Calculations on a missing Zn atom (v_Zn) in Zn₂SnSe₄ (space group I4̄, no. 82) (2a (0, 0, 0)) with r2SCAN+rVV10 with HSE06 band edges (remark: further charges may be stable) yield a number of unpaired electrons in the 0 charge state of 0.00, a number of unpaired electrons in the -1 charge state of 1 and a number of unpaired electrons in the -2 charge state of 0.00.
With r2SCAN+rVV10 with HSE06 band edges, we obtain for a missing Te atom (v_Te) in ordered AgGaTe₀.₅Se₁.₅ (space group C2, no. 5) a number of unpaired electrons in the +2 charge state of 0.00, a number of unpaired electrons in the 0 charge state of 0.00, a number of unpaired electrons in the -1 charge state of 1 and a number of unpaired electrons in the -2 charge state of 0.00.
Calculations on Ni at the Zn position (Ni_Zn) in Cd₂ZnS₃ (space group Imm2, no. 44) with r2SCAN with HSE06 band edges yield a number of unpaired electrons in the +1 charge state of 3, a number of unpaired electrons in the 0 charge state of 2 and a number of unpaired electrons in the -1 charge state of 1.
With r2SCAN with HSE06 band edges, we obtain for Al at the Hf position (Al_Hf) in ordered Hf₀.₅Ti₀.₅O₂ (space group P2/c, no. 13) (remark: further charges may be stable) a number of unpaired electrons in the 0 charge state of 1 and a number of unpaired electrons in the -1 charge state of 0.00.
With r2SCAN with HSE06 band edges, we obtain for interstitial H (Hᵢ) in rutile TiO₂ (space group P4₂/mnm, no. 136) (remark: further charges may be stable) a number of unpaired electrons in the +1 charge state of 0.00 and a number of unpaired electrons in the 0 charge state of 1.
With r2SCAN with HSE06 band edges, we obtain for interstitial Ta (Taᵢ) in ferroelectric LiTaO₃ (space group R3c, no. 161) (remark: further charges may be stable) a number of unpaired electrons in the +5 charge state of 0.00, a number of unpaired electrons in the +4 charge state of 1, a number of unpaired electrons in the +3 charge state of 0.00 and a number of unpaired electrons in the +1 charge state of 0.00.
With r2SCAN with HSE06 band edges, we obtain for N at the O position (N_O) in ordered Hg₀.₅Cd₀.₅O (space group R3̄m, no. 166) a number of unpaired electrons in the +1 charge state of 2, a number of unpaired electrons in the 0 charge state of 1 and a number of unpaired electrons in the -1 charge state of 0.00.
With r2SCAN with HSE06 band edges, we obtain for interstitial Zn (Znᵢ) in LiNbO3-type ZnTiO₃ (remark: further charges may be stable) a number of unpaired electrons in the +2 charge state of 0.00 and a number of unpaired electrons in the +1 charge state of 1.
With r2SCAN with HSE06 band edges, we obtain for Mg on Ga's site in BaGa4O7 (space group Pmn21) (site 4b at 0.25 0.19 0.48) a number of unpaired electrons in the +3 charge state of 2, a number of unpaired electrons in the +1 charge state of 0.00, a number of unpaired electrons in the 0 charge state of 1 and a number of unpaired electrons in the -1 charge state of 0.00.
With r2SCAN+rVV10 with HSE06 band edges, we obtain for a missing Hg atom (v_Hg) in ordered Mg₀.₂₅Hg₀.₂₅Cd₀.₅Se (space group I4̄2m, no. 121) a number of unpaired electrons in the +2 charge state of 0.00, a number of unpaired electrons in the -1 charge state of 1 and a number of unpaired electrons in the -2 charge state of 0.00.
Calculations on W at the vanadium position (W_V) in Ba₃(VO)₂(PO₄)₄ (space group P1̄, no. 2) with r2SCAN with HSE06 band edges (remark: further charges may be stable) yield a number of unpaired electrons in the +1 charge state of 0.00 and a number of unpaired electrons in the 0 charge state of 1.
With r2SCAN with HSE06 band edges, we obtain for interstitial Ge (Geᵢ) in MgGeN₂ (space group I4̄2d, no. 122) (remark: further charges may be stable) a number of unpaired electrons in the +4 charge state of 0.00, a number of unpaired electrons in the +3 charge state of 1, a number of unpaired electrons in the +2 charge state of 0.00, a number of unpaired electrons in the +1 charge state of 1 and a number of unpaired electrons in the 0 charge state of 0.00.
Calculations on Ir on Si's site in diamond cubic Si (space group Fd-3m) with r2SCAN with HSE06 band edges yield a number of unpaired electrons in the +1 charge state of 0.00, a number of unpaired electrons in the 0 charge state of 1 and a number of unpaired electrons in the -1 charge state of 0.00.
With r2SCAN with HSE06 band edges, we obtain for Be at the B position (Be_B) in Ra₂B₅O₉I (space group Pnn2, no. 34) (4c site (0.18, 0.3, 0.5)) (remark: further charges may be stable) a number of unpaired electrons in the 0 charge state of 1 and a number of unpaired electrons in the -1 charge state of 0.00.
With r2SCAN with HSE06 band edges, we obtain for La at the Ca position (La_Ca) in CaY₂ZrO₆ (space group R3, no. 146) a number of unpaired electrons in the +1 charge state of 0.00, a number of unpaired electrons in the 0 charge state of 1, a number of unpaired electrons in the -2 charge state of 1 and a number of unpaired electrons in the -3 charge state of 2.
Calculations on Br at the Se position (Br_Se) in Ba₃P₂Se₈ (space group P2₁/c, no. 14) (Wyck. 4e, frac. coords [0.12, 0.55, 0.15]) with r2SCAN+rVV10 with HSE06 band edges yield a number of unpaired electrons in the +1 charge state of 0.00, a number of unpaired electrons in the 0 charge state of 1 and a number of unpaired electrons in the -1 charge state of 0.00.
With r2SCAN with HSE06 band edges, we obtain for a Mg antisite on the Ga site (Mg_Ga) in ordered inverse spinel MgGa₂O₄ (space group P4₁22, no. 91) (4b (0.5, 0.24, 0)) a number of unpaired electrons in the +1 charge state of 0.00, a number of unpaired electrons in the 0 charge state of 1 and a number of unpaired electrons in the -1 charge state of 0.00.
Calculations on a missing Y atom (v_Y) in Sr₂YAlTe₅ (space group Cmc2₁, no. 36) with r2SCAN+rVV10 with HSE06 band edges (remark: further charges may be stable) yield a number of unpaired electrons in the +1 charge state of 0.00, a number of unpaired electrons in the -1 charge state of 0.00, a number of unpaired electrons in the -2 charge state of 1 and a number of unpaired electrons in the -3 charge state of 0.00.
With r2SCAN+rVV10 with HSE06 band edges, we obtain for interstitial Se in Zn4TeSe3 (space group P-43m) a number of unpaired electrons in the +1 charge state of 1, a number of unpaired electrons in the 0 charge state of 0.00 and a number of unpaired electrons in the -2 charge state of 0.00.
Calculations on a missing H atom (v_H) in C₉H₂₁P (space group P1̄, no. 2) (Wyckoff position 2i (0.21, 0.45, 0.49)) with r2SCAN+rVV10 with HSE06 band edges yield a number of unpaired electrons in the +1 charge state of 0.00, a number of unpaired electrons in the 0 charge state of 1 and a number of unpaired electrons in the -1 charge state of 0.00.
Calculations on a missing O atom (v_O) in rhombohedral perovskite LaGaO₃ with r2SCAN with HSE06 band edges yield a number of unpaired electrons in the +2 charge state of 0.00, a number of unpaired electrons in the +1 charge state of 1, a number of unpaired electrons in the 0 charge state of 0.00 and a number of unpaired electrons in the -2 charge state of 0.00.
Calculations on a missing Ti atom (v_Ti) in BaTiO₃ (space group Amm2, no. 38) with r2SCAN with HSE06 band edges (remark: By its imaginary polar vibration the perfect crystal would distort at 0 K, and these numbers are for the undistorted form) yield a number of unpaired electrons in the +2 charge state of 0.00, a number of unpaired electrons in the +1 charge state of 1, a number of unpaired electrons in the 0 charge state of 0.00 and a number of unpaired electrons in the -4 charge state of 0.00.
With r2SCAN with HSE06 band edges, we obtain for C at the O position (C_O) in Ge(SeO₃)₂ (space group P2₁/c, no. 14) (Wyck. 4e, frac. coords [0.28, 0.16, 0.98]) a number of unpaired electrons in the +4 charge state of 0.00, a number of unpaired electrons in the +3 charge state of 1, a number of unpaired electrons in the +2 charge state of 0.00, a number of unpaired electrons in the +1 charge state of 1, a number of unpaired electrons in the 0 charge state of 0.00 and a number of unpaired electrons in the -1 charge state of 1.
With r2SCAN with HSE06 band edges, we obtain for Nb at the Ti position (Nb_Ti) in Cs₃LiTi₇O₁₆ (space group P1, no. 1) (1a (0.28, 0.4, 0.37)) a number of unpaired electrons in the +1 charge state of 0.00, a number of unpaired electrons in the 0 charge state of 1 and a number of unpaired electrons in the -1 charge state of 0.00.
Calculations on a missing Ga atom (v_Ga) in CuGaSeS (space group I2₁2₁2₁, no. 24) with r2SCAN with HSE06 band edges (remark: further charges may be stable) yield a number of unpaired electrons in the 0 charge state of 1, a number of unpaired electrons in the -2 charge state of 1 and a number of unpaired electrons in the -3 charge state of 0.00.
With r2SCAN with HSE06 band edges, we obtain for In at the Sn position (In_Sn) in thoreaulite (SnTa₂O₆) a number of unpaired electrons in the +1 charge state of 0.00, a number of unpaired electrons in the 0 charge state of 1 and a number of unpaired electrons in the -1 charge state of 0.00.
Calculations on vanadium at the Bi position in guanajuatite (Bi₂Se₃) (4c site (0.34, 0.25, 0.96)) with r2SCAN+rVV10 with HSE06 band edges yield a number of unpaired electrons in the +2 charge state of 0.00, a number of unpaired electrons in the +1 charge state of 1, a number of unpaired electrons in the 0 charge state of 2 and a number of unpaired electrons in the -1 charge state of 3.
Calculations on a missing Hf atom (v_Hf) in ordered Hf₀.₇₅Zr₀.₂₅O₂ (space group P1̄, no. 2) (Wyckoff position 2i (0.22, 0.21, 0.48)) with r2SCAN with HSE06 band edges (remark: further charges may be stable) yield a number of unpaired electrons in the +1 charge state of 1, a number of unpaired electrons in the 0 charge state of 0.00, a number of unpaired electrons in the -3 charge state of 1 and a number of unpaired electrons in the -4 charge state of 0.00.
With r2SCAN with HSE06 band edges, we obtain for a Si antisite on the Sn site (Si_Sn) in benitoite-type BaSnSi₃O₉ a number of unpaired electrons in the +1 charge state of 1 and a number of unpaired electrons in the 0 charge state of 0.00.
Calculations on Al at the Si position (Al_Si) in ordered MgSiAs₀.₅P₁.₅ (space group C2, no. 5) with r2SCAN with HSE06 band edges yield a number of unpaired electrons in the 0 charge state of 1 and a number of unpaired electrons in the -1 charge state of 0.00.
Calculations on a S antisite on the Zn site (S_Zn) in ordered ZnTe₀.₈S₀.₂ (space group Imm2, no. 44) (2a (0, 0, 0)) with r2SCAN+rVV10 with HSE06 band edges (remark: further charges may be stable) yield a number of unpaired electrons in the 0 charge state of 0.00, a number of unpaired electrons in the -1 charge state of 1 and a number of unpaired electrons in the -2 charge state of 0.00.
With r2SCAN with HSE06 band edges, we obtain for a missing Bi atom (v_Bi) in SrBi₆O₄(PO₄)₄ (space group P1̄, no. 2) (Wyckoff position 2i (0.33, 0.13, 0.51)) (remark: further charges may be stable) a number of unpaired electrons in the +2 charge state of 1, a number of unpaired electrons in the +1 charge state of 2 and a number of unpaired electrons in the -3 charge state of 0.00.